DFT results

r²SCAN+rVV10 run on C16H17NO6 [P-1] finished: splitting of the top two valence bands = 0.00 eV
HSE06 run on monoclinic K2NdP5O15 [No. 9] finished: ε_∞ = 2.43, optical refractive index = 1.56, linear birefringence = 0.019, sub-gap reflectivity R = 0.048, α_e = 25.0 Å³ per formula unit
r2SCAN run on tetragonal Mo3Pt12Al [No. 123] finished: D(E) averaged from about 0.4 eV below to about 0.4 eV above E_F = 0.723 states/eV per atom, spin polarisation of the electronic states near the Fermi level = 44.67 %, largest local spin magnetic moment μ_spin = 1.817 μB
r2SCAN run on cubic BaIrZn3 [No. 221] finished: V_zz at the Ba nucleus = 0.00 ×10²¹ V/m², V_zz at the Ir nucleus = 0.00 ×10²¹ V/m², V_zz at the Zn nucleus = -13.9 ×10²¹ V/m², EFG asymmetry parameter η at the Zn site = 0.00, modulus of the zinc nuclear quadrupole coupling e²Qq/h = 41.1 MHz, Zn NQR frequency ν_NQR (highest line) = 12.3 MHz
r2SCAN run on monoclinic Mg2Rh2Zn3 [No. 12] finished: real part of the dielectric function at 633 nm = -4.5, imaginary part of the dielectric constant at a wavelength of 633 nm = 18
r2SCAN run on cubic Na4Br3Cl [No. 221] finished: volume = 25.0 Å³ per atom
r²SCAN+SOC run on RhAsS4 [C2/m], electrons (remark: The undoped crystal's own electrons and holes change the coefficient by 10 μV/K or more up to 10¹⁹ per cm³ at 900 K, and the second set's often at heavier doping and lower temperature too. Those values hang on the gap, and on giving electrons and holes the same relaxation time. r2SCAN usually makes a gap too narrow. HSE06 gives these bands a gap of 1.41 eV) finished: S (300 K, doping 1e+18 cm⁻³) = -454 uV/K, S (300 K, doping 1e+19 cm⁻³) = -260 uV/K, S (300 K, doping 1e+20 cm⁻³) = -104 uV/K, S (300 K, doping 1e+21 cm⁻³) = -86 uV/K
optB88-vdW run on MgAuIn, slab cut parallel to the (110) plane, roughly 9 angstroms thick finished: D(E) averaged from about 0.2 eV below to about 0.2 eV above E_F = 0.395 states/eV per atom
HSE06 run on InGaZnO4 [P2/m], Hf on In's site next to a vacancy of Zn, an ordered alloy (remark: the host may rearrange around Hf_In–v_Zn(+2); a lower state of Hf_In–v_Zn(+2) may be missing; shallow levels aren't counted) finished: most positive stable charge state = 2 e
r2SCAN run on orthorhombic Lu2Cu2O5 [No. 33] finished: second-order elastic constant C11 = 240 GPa, second-order elastic constant C12 = 79.2 GPa, second-order elastic constant C13 = 116 GPa, second-order elastic constant C22 = 212 GPa, second-order elastic constant C23 = 89.6 GPa, second-order elastic constant C33 = 246 GPa
PBEsol run on cubic Zn3NF3 [No. 221] finished: minimum optical phonon frequency ω_min at the Γ point (imaginary modes negative) = 106.2 cm^-1, average ε_∞ = 4.171, lattice thermal conductivity (κ_xx + κ_yy + κ_zz)/3 at 300 K = 5.145 W m-1 K-1, average lattice thermal conductivity of the isotopically pure crystal at 300 K = 5.178 W m-1 K-1, directionally averaged long-wavelength refractive index = 2.042, optical anisotropy Δn (n_e − n_o) = 0.000
PBEsol run on CuTeF6 [Fm-3m] finished: minimum optical phonon frequency ω_min at the Γ point (imaginary modes negative) = 28.42 cm^-1
r2SCAN run on cubic Cs3CrH6 [No. 225] finished: m_e* (DOS) = 1.3 m₀, effective conduction band density of states (300 K) = 3.5e+19 cm⁻³, energy separation to the next conduction band of the same spin = 0.53 eV, m*_DOS,h = 41 m₀, valence band effective density of states N_v at 300 K = 6.7e+21 cm⁻³, energy offset ΔE to the next same-spin valence band = 0.00 eV
r²SCAN shifted to the HSE06 gap run on NaZn(OH)3 [P42bc] finished: long-wavelength limit of the optical refractive index n_∞ = 1.57, ε_∞ = 2.46, optical constant n at 589 nm = 1.59, optical birefringence (λ → ∞) = 0.015, birefringence at 589 nm = 0.016, Abbe no. = 52
r2SCAN run on PdAu6Zn2 [C2/m] finished: average Pd Bader charge = -0.13 e, average Au Bader charge = -0.21 e, average Zn Bader charge = 0.68 e
PBEsol run on tetragonal Ba2InO4 [No. 139], (001) surface plane, film thickness 13.2 Å finished: D(E) averaged from about 0.2 eV below to about 0.2 eV above E_F = 1.250 states/eV per atom
r2SCAN run on Ca3AlN3 [P21/c], (100) surface finished: valence band maximum below the vacuum level = 2.21 eV
r²SCAN with HSE06 band edges run on β-Ga2O3(001)/OsO2 interface (remark: this method failed its lab check) finished: Φ_Bn = 1.49 eV, Φ_Bp = 2.70 eV
r2SCAN run on LaGaOSe2 [Pca21] finished: most intense Raman peak = 153 cm^-1, integrated intensity of the strongest Raman line as a percentage of the total = 49, scattering efficiency of the strongest Raman line = 1600 ×10⁻⁹ per cm per sr, Raman efficiency summed over all modes = 3300 ×10⁻⁹ per cm per sr, average electronic dielectric constant = 6.30
r²SCAN+SOC run on monoclinic Fe2Pt5 [No. 15] finished: magnetocrystalline anisotropy energy per unit volume = 4.09 MJ/m³, magnetocrystalline energy = 1.3 meV per magnetic atom, κ (magnetic hardness) = 2.34, upper limit of the energy product = 187 kJ/m³, spin magnetization = 0.97 T
r2SCAN run on monoclinic Ca4GeBi [No. 15] finished: magnetic moment at the Bi site = 0.03 μB
LDA run on trigonal GePbC2 [No. 156], at 2 gigapascals finished: calculated electronic band gap = 0.00 eV
r2SCAN run on tetragonal BaNiSi3 [No. 107] finished: PDOS(E_F) of barium 5d orbitals per eV per atom of Ba = 0.19, PDOS(E_F) of nickel 3d orbitals per eV per atom of Ni = 0.41, PDOS(E_F) of silicon 3p orbitals per eV per atom of Si = 0.30
r²SCAN with the coupling to phonons run on monoclinic In3Se2S2 [No. 12] finished: linear specific heat coefficient γ_el (r2SCAN, incl. any SOC correction) = 4.76 mJ/(mol K²)
r2SCAN run on Hg2Cd [I4/mmm], (001) surface, ending in Hg over Cd finished: direction-averaged surface stress (tensile positive) = 1.1 N/m
r²SCAN+rVV10 run on monoclinic triamminetrichlororhodium(III) (Rh(NH3)3Cl3) [No. 11] finished: chlorine 3p occupation number per atom = 5.5, chlorine 3p band centre (filled states only, valence band top at zero) = -2.13 eV
r2SCAN run on cubic Cu4AgBi [No. 216] finished: spectral reflectance R(λ) at 450 nm = 55 %, spectral reflectance R(λ) at 550 nm = 62 %, spectral reflectance R(λ) at 633 nm = 68 %, spectral reflectance R(λ) at 650 nm = 68 %
MACE-MPA-0 (machine-learned potential) run on rhombohedral Ti2Zn2C [No. 166] finished: C44 = 26.03 GPa, ν_H = 0.325, longitudinal wave velocity of the polycrystalline aggregate = 5.424 km/s, transverse elastic wave velocity in the polycrystal = 2.759 km/s, Debye temperature from elastic wave velocities = 378.2 K
r²SCAN+U run on σ-nickel(II) pyrophosphate [No. 14] finished: energy above hull (E_hull) = 0.0 meV atom⁻¹, D_calc = 4.23 g/cm3 [observed: Ni2P2O7 (β, C2/m): density = 4.1698 g/cm³ (single crystal, 853 K, X-ray density, high-temperature Weissenberg X-ray)]
r2SCAN run on tetragonal Ag4SbSe5 [No. 87] finished: maximum ρλ over the transport axes = 24.7 ×10⁻¹⁶ Ω m²
r²SCAN+SOC run on monoclinic HfZrTiNi2Pd2As4 [No. 6] (remark: The undoped crystal's own electrons and holes change the coefficient by 10 μV/K or more up to 10²⁰ per cm³ at 300 K, up to 10²¹ at 600 K and up to 10²¹ at 900 K, and the second set's often at heavier doping and lower temperature too. Those values, of which some even have their sign reversed, hang on the overlap, and on giving electrons and holes the same relaxation time. r2SCAN can close a real gap. HSE06 gives these bands no gap) finished: σ/τ (undoped, 300 K) = 13 ×10¹⁸ per Ω m s, σ/τ (undoped, 600 K) = 17 ×10¹⁸ per Ω m s, σ/τ (undoped, 900 K) = 21 ×10¹⁸ per Ω m s
r2SCAN run on rhombohedral Na4TlIn3O8 [No. 166] finished: m_e* (DOS) = 0.30 m₀, effective conduction band density of states (300 K) = 4.1e+18 cm⁻³, energy separation to the next conduction band = 2.83 eV, effective mass of holes = 4.2 m₀, m*_DOS,h = 13 m₀, valence band effective density of states N_v at 300 K = 1.2e+21 cm⁻³